First-principles data

The (001) surface plane of ZnMnScS4 in #74 (Zn termination above Mn2S4) was studied in DFT (r2SCAN), where its electron work function equals 5.69 eV. Within DFT (r2SCAN), Ti2V4Mo3C9 in #187 is found to have a largest atom-resolved magnetic moment of 0.23 μB, a net magnetization of 0.00 T and a modulus of the electron spin polarization P(EF) of 6 %. Within r2SCAN with HSE06 band edges, Ge_Sb in half-Heusler YPdSb in #216 is found to have a (0/-) thermodynamic transition level above the valence band edge of 0.01 eV and a (0/-) thermodynamic transition level below the conduction band edge of 0.42 eV. Within G0W0+BSE, GeSiO4 in #216 is found to have a binding energy of the first direct exciton of 1.702 eV and a refractive index at 589 nm including excitonic effects of 1.430. Pt(100) (Fm-3m) on top of SrO(100) (Fm-3m) was studied in r2SCAN+rVV10 (remark: this method failed a lab check: work of separation), where its ideal work of separation (W_sep) equals 1.29 J/m2. K4VF6 in R-3c was studied in r2SCAN+U, where its in-plane electron effective mass m*ab equals 0.59 mₑ and its electron effective mass along c equals 0.61 mₑ. CsNpBr6 in #166 was studied in r2SCAN+U, where its Br quadrupolar coupling constant CQ (absolute value) equals 122 MHz and its highest Br NQR frequency equals 61.6 MHz. Within r2SCAN+U, ferric selenate (Fe2(SeO4)3) in #14 is found to have an elastic constant C44 of 31.1 GPa, an elastic constant C55 of 35.8 GPa, an elastic constant C66 of 45.5 GPa, an elastic constant C15 of 5.5 GPa, an elastic constant C25 of 3.8 GPa and an elastic constant C35 of 8.2 GPa. Within DFT (PBEsol), Al2PNbO8 in #65 is found to have a frequency of the lowest Γ-point optical mode (negative values denote imaginary frequencies) of -197.8 1/cm. Within hybrid DFT (HSE06), the S_N-Sc_Al complex in w-aluminium nitride is found to have an E_bind for EF at the VBM (energy released on pairing) of 0.02 eV, an E_bind for EF at midgap (energy released on pairing) of 0.02 eV, an E_bind for EF at the CBM (energy released on pairing) of 0.43 eV and an E_bind for neutral pair from neutral constituents (energy released on pairing) of 0.43 eV. Nb2AuC in #194 was studied in r2SCAN-L, where its density of states within about 0.4 eV of the Fermi energy equals 0.555 states/eV per atom. InAl7N2P6 in Pmm2 (-2.4% uniaxial strain along [010]) was studied in DFT (r2SCAN), where its elastic strain energy equals 5.380 meV atom⁻¹ and its uniaxial stress (tension positive) equals -3.986 GPa. Within DFT (r2SCAN), C14 Laves phase TiFe2 is found to have an average partial charge on titanium by Bader partitioning of 1.28 e and an average partial charge on iron by Bader partitioning of -0.64 e. Within DFT (r2SCAN), Rb2NaAgTiSe4 in #21 is found to have a theoretical density of 3.880 g/cm^3, a mean nearest-neighbour distance of 2.751 Å, a lattice parameter along the a axis of 6.832 Å, a unit-cell parameter b of 13.72 Å, a unit-cell parameter c of 6.075 Å and an average nearest-neighbor distance around Ag (CN = 4) of 2.652 Å. Within DFT (r2SCAN), SrMg8Al4 in #139 is found to have a ρλ along the worst axis of 20.4 ×10⁻¹⁶ Ω m². F_i in magnesium difluoride (MgF2) in #60 was studied in r2SCAN with HSE06 band edges, where its full width at half maximum of the emission band at 300 K for electron capture at charge 0 equals 1.03 eV. SrCuAg in #119 was studied in DFT (r2SCAN), where its Cu 3d electron count per atom (filled states) equals 9.9, its Cu 3d-band center vs. EF (occupied states) equals -2.72 eV, its Ag 4d electron count per atom (filled states) equals 9.9 and its Ag 4d-band center vs. EF (occupied states) equals -5.18 eV. Sc3Rh5B2 in #127 was studied in DFT (r2SCAN), where its real part ε1 of the complex permittivity for 633 nm light equals -0.08 and its imaginary dielectric function ε2(633 nm) equals 16. Within HSE06 + SOC, holes in tugtupite (Na4BeAlSi4O12Cl) (remark: The holes are so heavy that they may hop rather than move in bands, which the calculation assumes) is found to have a maximum power factor divided by relaxation time at 300 K of 3.8 ×10¹⁰ W/(m K² s), a maximum power factor divided by relaxation time at 600 K of 2.7 ×10¹⁰ W/(m K² s) and a maximum power factor divided by relaxation time at 900 K of 2.4 ×10¹⁰ W/(m K² s). BaGa2Sn in Pnma was studied in DFT (r2SCAN), where its imaginary part of the interband dielectric function at 0.5 eV equals 66, its imaginary part of the interband dielectric function at 0.75 eV equals 42, its imaginary part of the interband dielectric function at 1 eV equals 30, its imaginary part of the interband dielectric function at 1.25 eV equals 30, its imaginary part of the interband dielectric function at 1.5 eV equals 28 and its imaginary part of the interband dielectric function at 2 eV equals 23. KNaAsSe3 in #63 was studied in r2SCAN+rVV10, where its CIE 1976 lightness equals 48, its CIELAB red-green coordinate a* equals -1, its CIELAB b* equals -1 and its chroma C* equals 1. Within DFT (r2SCAN), MgHf5Ru6 in #71 is found to have a CIE 1976 lightness of 75, a CIELAB red-green coordinate a* of 2, a CIELAB b* of 3 and a chroma C* of 4. Within DFT (r2SCAN), BaCdAs2O7 in #2 is found to have an elastic constant C11 of 144 GPa, an elastic constant C12 of 41.2 GPa, an elastic constant C13 of 51.0 GPa, an elastic constant C22 of 116 GPa, an elastic constant C23 of 33.0 GPa and an elastic constant C33 of 97.7 GPa. Nb3V8Mo in P3m1 was studied in DFT (r2SCAN), where its CIE 1976 lightness equals 84, its CIELAB red-green coordinate a* equals -2, its CIELAB b* equals 2 and its chroma C* equals 3. The (001) surface plane of Cu2ZrF8 in #23 (Cu termination above 2 F) was studied in DFT (r2SCAN), where its surface formation energy equals 0.56 J/m2. Within PET-OMat-S (machine-learned potential), Ag2SiSe3 in #14 is found to have an E_form of -0.27 eV/atom. La2CuRhO6 in #11 was studied in r2SCAN+U, where its Rh 4d electron count per atom (filled states) equals 7.0, its Rh 4d-band center vs. EF (occupied states) equals -3.27 eV, its O 2p electron count per atom (filled states) equals 4.8 and its O 2p-band center vs. EF (occupied states) equals -3.09 eV. CoGaAlO4 in #76 (at 300 K) was studied in r2SCAN+U, where its κ_lat equals 27 W m⁻¹ K⁻¹, its lattice thermal conductivity κ_pure of isotopically pure material equals 28 W m⁻¹ K⁻¹, its phonon thermal conductivity κph in grains of size 100 nm equals 9.6 W m⁻¹ K⁻¹, its lattice contribution to the thermal diffusivity equals 9.1 mm²/s, its volumetric heat capacity at constant volume equals 3.03 MJ/(m³ K) and its heat-capacity-weighted mean anharmonic linewidth relative to frequency (%) equals 0.90. K2Ca2SbP in #99 was studied in r2SCAN+rVV10, where its calculated minimum vertical band gap in the presence of SOC equals 1.91 eV. Within revTPSS, SrO in P-3m1 is found to have an E_form of -2.75 eV/atom. Experimentally, SrO (NaCl type, Fm-3m) has a formation enthalpy of -592 kJ/mol (298 K). MgAs2Cl2 in P-3m1 was studied in r2SCAN+rVV10, where its volume equals 24.0 Å^3/atom. Within PET-OMAD-S (machine-learned potential), magnesium boronitride (Mg3BN3) in #123 (at 10 GPa) is found to have a bulk elastic modulus of 162 GPa.